r2SCAN+rVV10 predicts that CeGaTe2 in P21/m has a nearest neighbours (Ga–Te) of 2.70 Å and a nearest neighbours (Ce–Ga) of 3.23 Å.

r²SCAN gives BiP2Zr5 in I4/mcm a nearest neighbours (Zr–P) of 2.65 Å and a nearest neighbours (Zr–Bi) of 3.04 Å.

r2SCAN+rVV10 predicts that PbUS3 in Pnma has a nearest neighbours (U–S) of 2.64 Å and a nearest neighbours (Pb–S) of 2.77 Å.

r²SCAN gives NbPd8 in I4/mmm a nearest neighbours (Pd–Pd) of 2.72 Å and a nearest neighbours (Nb–Pd) of 2.73 Å.

r2SCAN+rVV10 predicts that S4Te3Y4 in C2/m has a nearest neighbours (Y–S) of 2.68 Å, a nearest neighbours (Te–Te) of 2.81 Å and a nearest neighbours (Y–Te) of 3.09 Å.

r²SCAN predicts that TaNbPt14 in P4/mmm has a nearest neighbours (Ta–Pt) of 2.75 Å, a nearest neighbours (Nb–Pt) of 2.76 Å and a nearest neighbours (Pt–Pt) of 2.76 Å.

r²SCAN predicts that Nb3O10Sr2Tl in P4/mmm has a nearest neighbours (Nb–O) of 1.76 Å, a nearest neighbours (Sr–O) of 2.62 Å and a nearest neighbours (Tl–O) of 3.14 Å.

r2SCAN+U gives Fe3Cm(BO3)4 in R32 a nearest neighbours (B–O) of 1.37 Å, a nearest neighbours (Fe–O) of 1.97 Å and a nearest neighbours (Cm–O) of 2.40 Å.

r²SCAN gives C-type AlO9P3 a nearest neighbours (P–O) of 1.48 Å and a nearest neighbours (Al–O) of 1.85 Å.

r²SCAN predicts that CaTi2Ir2 in I4/mmm has a nearest neighbours (Ti–Ir) of 2.54 Å and a nearest neighbours (Ca–Ir) of 3.26 Å.

r2SCAN+rVV10 gives Cl9Cs3Sn2Sr in P-3m1 a nearest neighbours (Sn–Cl) of 2.77 Å, a nearest neighbours (Sr–Cl) of 2.81 Å and a nearest neighbours (Cs–Cl) of 3.90 Å.

r²SCAN gives Cs4O12Pa3U in Im-3m a nearest neighbours (U–O) of 2.20 Å, a nearest neighbours (Pa–O) of 2.21 Å and a nearest neighbours (Cs–O) of 3.12 Å.

r²SCAN gives OSc2Si2Y2 in I4/mmm a nearest neighbours (Sc–O) of 2.11 Å, a nearest neighbours (Y–O) of 2.69 Å and a nearest neighbours (Sc–Si) of 2.90 Å.

r2SCAN+rVV10 gives C12H14MgN4O10 in P-1 a nearest neighbours (O–H) of 0.97 Å, a nearest neighbours (N–H) of 1.03 Å, a nearest neighbours (C–H) of 1.09 Å, a nearest neighbours (C–O) of 1.25 Å, a nearest neighbours (C–N) of 1.33 Å and a nearest neighbours (Mg–O) of 1.99 Å.

r2SCAN+rVV10 gives C26H26BrN3O3 in P1 a nearest neighbours (H–N) of 1.01 Å, a nearest neighbours (C–H) of 1.08 Å, a nearest neighbours (C–N) of 1.16 Å, a nearest neighbours (C–O) of 1.22 Å, a nearest neighbours (C–C) of 1.37 Å and a nearest neighbours (C–Br) of 1.90 Å.

r²SCAN gives Al3Au2Hf3Ir in P-62m a nearest neighbours (Au–Al) of 2.60 Å, a nearest neighbours (Ir–Al) of 2.61 Å and a nearest neighbours (Hf–Ir) of 2.75 Å.

r2SCAN+rVV10 gives C10H12Br8MnN6 in P-1 a nearest neighbours (Mn–Br) of 2.48 Å.

r²SCAN gives As2LuNi4 in P42/mnm a nearest neighbours (Ni–As) of 2.36 Å and a nearest neighbours (Lu–As) of 2.85 Å.

r²SCAN gives Dy4FeGa12 in Im-3m a nearest neighbours (Fe–Ga) of 2.47 Å, a nearest neighbours (Ga–Ga) of 2.79 Å and a nearest neighbours (Dy–Ga) of 3.01 Å.

r²SCAN predicts that Cu6GaGe in P-6m2 has a nearest neighbours (Cu–Cu) of 2.56 Å, a nearest neighbours (Cu–Ga) of 2.58 Å and a nearest neighbours (Cu–Ge) of 2.58 Å.

r²SCAN gives Al8Fe4Sr in I4/mmm a nearest neighbours (Fe–Fe) of 2.53 Å, a nearest neighbours (Fe–Al) of 2.56 Å and a nearest neighbours (Sr–Al) of 3.05 Å.

r2SCAN+rVV10 predicts that InSbTe3 in R3m has a nearest neighbours (In–Te) of 2.89 Å and a nearest neighbours (Sb–Te) of 2.98 Å.

r²SCAN predicts that Au7Cu in Fm-3m has a nearest neighbours (Au–Au) of 2.88 Å and a nearest neighbours (Cu–Au) of 2.88 Å.

r²SCAN gives AgAu6Pd in P4/mmm a nearest neighbours (Au–Au) of 2.86 Å, a nearest neighbours (Ag–Au) of 2.88 Å and a nearest neighbours (Pd–Au) of 2.88 Å.

r2SCAN+U predicts that BaMo2O14P3 in Cc has a nearest neighbours (P–O) of 1.50 Å, a nearest neighbours (Mo–O) of 1.69 Å and a nearest neighbours (Ba–O) of 2.64 Å.

r²SCAN gives Cr6FeMn in P4/mmm a nearest neighbours (Cr–Cr) of 2.54 Å, a nearest neighbours (Cr–Fe) of 2.54 Å and a nearest neighbours (Cr–Mn) of 2.56 Å.

r²SCAN predicts that Ac2RhSi3 in Fmmm has a nearest neighbours (Rh–Si) of 2.43 Å, a nearest neighbours (Si–Si) of 2.44 Å, a nearest neighbours (Ac–Rh) of 3.32 Å and a nearest neighbours (Ac–Si) of 3.32 Å.

r²SCAN predicts that SSbSc2 in R-3m has a nearest neighbours (Sc–S) of 2.66 Å and a nearest neighbours (Sc–Sb) of 2.89 Å.

r²SCAN gives Ho3O7Re in C2221 a nearest neighbours (Re–O) of 1.89 Å and a nearest neighbours (Ho–O) of 2.20 Å.

r²SCAN gives NiSr3 in Pnma a nearest neighbours (Sr–Ni) of 3.00 Å.

r2SCAN+rVV10 predicts that C5H6O2S3Se in P21/c has a nearest neighbours (C–H) of 1.09 Å, a nearest neighbours (O–S) of 1.44 Å, a nearest neighbours (C–S) of 1.72 Å and a nearest neighbours (C–Se) of 1.81 Å.

r²SCAN predicts that Nb12Pd3In in Pmmm has a nearest neighbours (Nb–Nb) of 2.51 Å, a nearest neighbours (Nb–Pd) of 2.88 Å and a nearest neighbours (Nb–In) of 2.92 Å.